compound, space group, theory, result, measured
ScZrPdAu, F4̄3m, r2SCAN meta-GGA, convex hull distance ΔE_hull 79 meV/atom; E_coh 5.00 eV atom⁻¹; DOS at E_F 0.88 per eV per atom; bare Sommerfeld coefficient 8.36 mJ/(mol K²); mass density 9.60 g/cm3; formation energy with SOC -0.714 eV atom⁻¹, -
CsCePdTe₃, Cmcm, r2SCAN+rVV10, convex hull distance ΔE_hull 104 meV/atom; E_coh 3.99 eV atom⁻¹; DOS at E_F 0.60 per eV per atom; bare Sommerfeld coefficient 8.46 mJ/(mol K²); mass density 6.10 g/cm3; formation energy with SOC -1.142 eV atom⁻¹, -
Ni3Sn-type MoRh₃, -, r2SCAN meta-GGA, convex hull distance ΔE_hull 0.0 meV/atom; E_coh 5.75 eV atom⁻¹; DOS at E_F 0.84 per eV per atom; bare Sommerfeld coefficient 7.88 mJ/(mol K²); mass density 12 g/cm3, -
zirconium silicon sulfide (ZrSiS), P4/nmm, r2SCAN meta-GGA, convex hull distance ΔE_hull 0.0 meV/atom; E_coh 5.79 eV atom⁻¹; DOS at E_F 0.12 per eV per atom; bare Sommerfeld coefficient 0.84 mJ/(mol K²); mass density 4.90 g/cm3, "density 4.96 g/cm³ (tetragonal, calculated from X-ray cell)"
Hf₂Ni₃CuGa₂, P3m1, r2SCAN meta-GGA, convex hull distance ΔE_hull 10 meV/atom; E_coh 5.08 eV atom⁻¹; DOS at E_F 0.29 per eV per atom; bare Sommerfeld coefficient 5.52 mJ/(mol K²); mass density 10.67 g/cm3; formation energy with SOC -0.549 eV atom⁻¹, -
CaMg₁₄Cu, Amm2, r2SCAN meta-GGA, convex hull distance ΔE_hull 75 meV/atom; E_coh 1.84 eV atom⁻¹; DOS at E_F 0.39 per eV per atom; bare Sommerfeld coefficient 14.9 mJ/(mol K²); mass density 2.03 g/cm3, -
LiCe₂Cl₆, P2₁/c, r2SCAN+U, convex hull distance ΔE_hull 0.0 meV/atom; DOS at E_F 1.10 per eV per atom; bare Sommerfeld coefficient 23.22 mJ/(mol K²); mass density 3.74 g/cm3, -
CrNiB, C2/m, r2SCAN meta-GGA, convex hull distance ΔE_hull 31 meV/atom; E_coh 5.05 eV atom⁻¹; DOS at E_F 0.43 per eV per atom; bare Sommerfeld coefficient 3.03 mJ/(mol K²); mass density 7.22 g/cm3, -